{"compound": "Li₃La₂CeS₆", "space_group": "C2/m", "method": "DFT-r2SCAN", "electron density of states mass [m_e]": 1.0, "effective density of conduction states at 300 K [per cm³]": 2.6e+19, "distance to the next conduction band of its spin [eV]": 0.17, "distance to the conduction bottom of the other spin [eV]": 0.06, "hole density of states mass [m_e]": 20, "effective density of valence states at 300 K [per cm³]": 2.3e+21}
{"compound": "K3AcNp2S6", "space_group": "C2/m", "method": "r²SCAN+rVV10", "electron density of states mass [m_e]": 0.68, "effective density of conduction states at 300 K [per cm³]": 1.4e+19, "distance to the next conduction band of its spin [eV]": 0.42, "distance to the conduction bottom of the other spin [eV]": 0.34, "hole mass [m_e]": 1.8, "hole density of states mass [m_e]": 1.9}
{"compound": "TiBr₂", "space_group": "P3̄m1", "method": "r²SCAN+U+rVV10", "electron density of states mass [m_e]": 5.3, "effective density of conduction states at 300 K [per cm³]": 3.1e+20, "distance to the next conduction band of its spin [eV]": 0.66, "hole mass [m_e]": 6.6, "hole density of states mass [m_e]": 17, "effective density of valence states at 300 K [per cm³]": 1.7e+21}
{"compound": "K₃Ac₂PuS₆", "space_group": "C2/m", "method": "r²SCAN+rVV10", "electron density of states mass [m_e]": 11, "effective density of conduction states at 300 K [per cm³]": 9.1e+20, "distance to the next conduction band of its spin [eV]": 0.07, "distance to the conduction bottom of the other spin [eV]": 0.70, "hole density of states mass [m_e]": 17, "effective density of valence states at 300 K [per cm³]": 1.7e+21}